Calculated properties

1. Mg₃ZnGa₂P₂N₈ (space group P1, #1): PET-OMat-S (machine-learned potential) cell volume (16 atoms) 179.1 Å³
2. Mg6Al2N (space group Fm-3m): MS0 unit cell volume 650.9 Å³, number of formula units Z 4, volume per atom 18.08 Å³
3. Ca₂Au₂InAl₃ intermetallic (space group Cm, #8): r2SCAN volume of the unit cell 333.8 Å³, number of formula units Z 2
4. MgSc₃Ag₂ intermetallic (space group P4/mmm, #123): PET-MAD-S 1.6 (machine-learned potential) cell volume (Z = 1) 126.0 Å³
5. AuGaOS (space group P2₁/c, #14): PBEsol unit cell volume 292.2 Å³, number of atoms in the cell 16, volume per atom 18.26 Å³
6. lithium aluminum sulfide LiAlS₂ (space group P4̄m2, #115): PET-OMAD-S (machine-learned potential) cell volume (4 atoms) 77.19 Å³, volume per atom 19.30 Å³
7. Co₂Ag₃ intermetallic (space group R3̄m, #166): HSE06 (remark: doubtful: it relaxed to a cell whose proportions differ from the given one's by over 8%) volume of the conventional unit cell (hexagonal axes) 240.6 Å³, number of atoms in the cell 15
8. Nb₄Mo intermetallic (space group I4/m, #87): PBEsol volume of the conventional unit cell 169.9 Å³, number of atoms in the cell 10
9. RhCo₃Ni₂ intermetallic (space group Pm, #6): SevenNet-0 (machine-learned potential) cell volume 68.71 Å³, number of formula units Z 1
10. Pb₃SSe₂ (space group P3̄m1, #164): r2SCAN unit cell volume (Z = 1) 171.0 Å³
11. SnPbTe2 (space group R-3m): r2SCAN unit cell volume (hexagonal axes) 403.3 Å³, number of formula units Z 3
12. BaCaPrBiO₆ (space group P1̄, #2): r2SCAN+rVV10 volume of the unit cell 314.6 Å³, number of atoms in the cell 20